First-principles data

corundum-type V2O3 [R-3c]; hybrid DFT (HSE06); isotropic shear modulus: 97.6 GPa; isotropic Young's modulus: 256 GPa; isotropic Poisson's ratio: 0.312; elastic constant C11: 356 GPa; elastic constant C12: 156 GPa; elastic constant C13: 166 GPa; vs lab value: shear modulus = 81.2 GPa (α-Al2O3 type (trigonal), single crystal, 298 K, Hill average, ultrasonic pulse), Poisson's ratio = 0.294 (α-Al2O3 type (trigonal), single crystal, 298 K, Hill average, ultrasonic pulse), C11 = 216 GPa (trigonal, single crystal, 293 K, ultrasonic), C12 = 71.5 GPa (high-temperature metallic phase, 298 K), C13 = 150 GPa (high-temperature metallic phase, 273 K)
Fr2KYAt6 [Fm-3m]; r2SCAN shifted to the HSE06 gap + SOC; onset of direct absorption at 10 per μm: 3.12 eV; direct absorption at 589 nm: 0.00 per μm; efficiency of an ideal solar cell 0.5 μm thick by direct absorption: 5.7 %